rhombohedral Li8TaNb7O24 (space group R3) by DFT-r2SCAN (remark: signs depend on the cell's orientation) => d33 coefficient for second-harmonic generation 22.3 pm/V, d31 coefficient for second-harmonic generation 6.12 pm/V, d22 coefficient for second-harmonic generation -0.58 pm/V, d11 coefficient for second-harmonic generation -0.11 pm/V
HgP2 (space group R3m) by DFT-r2SCAN (remark: signs depend on the cell's orientation) => d22 coefficient for second-harmonic generation -269 pm/V, d31 coefficient for second-harmonic generation 158 pm/V, d33 coefficient for second-harmonic generation -52.3 pm/V
rhombohedral CaLaPTe (space group R3m) by DFT-r2SCAN (remark: signs depend on the cell's orientation) => d33 coefficient for second-harmonic generation -23.1 pm/V, d22 coefficient for second-harmonic generation -4.97 pm/V, d31 coefficient for second-harmonic generation -2.06 pm/V
trigonal Rb3V5O14 (space group P31m) by DFT-r2SCAN (remark: signs depend on the cell's orientation) => d31 coefficient for second-harmonic generation -11.3 pm/V, d11 coefficient for second-harmonic generation 5.11 pm/V, d33 coefficient for second-harmonic generation 0.74 pm/V
monoclinic Ga3AsTe2Se (space group Cm) by DFT-r2SCAN (remark: signs depend on the cell's orientation) => d32 coefficient for second-harmonic generation -89.3 pm/V, d13 coefficient for second-harmonic generation -77.3 pm/V, d11 coefficient for second-harmonic generation 54.5 pm/V, d12 coefficient for second-harmonic generation -44.4 pm/V, d33 coefficient for second-harmonic generation 39.8 pm/V, d31 coefficient for second-harmonic generation 27.3 pm/V
rhombohedral LuBiO3 (space group R3c) by DFT-r2SCAN (remark: signs depend on the cell's orientation) => d31 coefficient for second-harmonic generation 8.38 pm/V, d33 coefficient for second-harmonic generation 4.45 pm/V, d22 coefficient for second-harmonic generation 4.29 pm/V
ZnIn2Te4 (space group I-4) by DFT-r2SCAN (remark: signs depend on the cell's orientation) => d14 coefficient for second-harmonic generation -93.8 pm/V, d31 coefficient for second-harmonic generation -3.84 pm/V
monoclinic LaHfF7 (space group P2_1) by DFT-r2SCAN (remark: signs depend on the cell's orientation) => d22 coefficient for second-harmonic generation -0.16 pm/V, d16 coefficient for second-harmonic generation 0.06 pm/V, d14 coefficient for second-harmonic generation 0.05 pm/V, d23 coefficient for second-harmonic generation 0.03 pm/V
cubic In7RhGeO8 (space group F-43m) by DFT-r2SCAN (remark: signs depend on the cell's orientation) => d14 coefficient for second-harmonic generation 42.7 pm/V
orthorhombic BaSrMgP2 (space group Cmc2_1) by DFT-r2SCAN (remark: signs depend on the cell's orientation) => d33 coefficient for second-harmonic generation -27.1 pm/V, d31 coefficient for second-harmonic generation 3.89 pm/V, d32 coefficient for second-harmonic generation 3.27 pm/V
triclinic ZnInGaSe2S2 (space group P1) by DFT-r2SCAN (remark: signs depend on the cell's orientation) => d13 coefficient for second-harmonic generation 1.66 pm/V, d12 coefficient for second-harmonic generation -1.37 pm/V, d22 coefficient for second-harmonic generation 1.21 pm/V, d33 coefficient for second-harmonic generation -1.09 pm/V
trigonal Ge3Te2Se (space group P3m1) by DFT-r2SCAN (remark: signs depend on the cell's orientation) => d31 coefficient for second-harmonic generation -1563 pm/V, d22 coefficient for second-harmonic generation 1428 pm/V, d33 coefficient for second-harmonic generation -81.8 pm/V
Ca2MoO5 (space group C2) by DFT-r2SCAN (remark: signs depend on the cell's orientation) => d22 coefficient for second-harmonic generation 4.26 pm/V, d16 coefficient for second-harmonic generation -1.74 pm/V, d23 coefficient for second-harmonic generation -1.71 pm/V, d14 coefficient for second-harmonic generation 0.31 pm/V
tetragonal BeZnSi2As4 (space group I-4) by DFT-r2SCAN (remark: signs depend on the cell's orientation) => d14 coefficient for second-harmonic generation -50.9 pm/V, d31 coefficient for second-harmonic generation -4.43 pm/V
MgCO3 (space group P321) by DFT-r2SCAN (remark: signs depend on the cell's orientation) => d11 coefficient for second-harmonic generation 0.60 pm/V
monoclinic GeAsP (space group C2) by DFT-r2SCAN (remark: signs depend on the cell's orientation) => d23 coefficient for second-harmonic generation 28.9 pm/V, d16 coefficient for second-harmonic generation -19.4 pm/V, d14 coefficient for second-harmonic generation 19.1 pm/V, d22 coefficient for second-harmonic generation -0.70 pm/V
w-boron nitride (space group P6_3mc) by DFT-r2SCAN (remark: signs depend on the cell's orientation) => d33 coefficient for second-harmonic generation 2.59 pm/V, d31 coefficient for second-harmonic generation -1.26 pm/V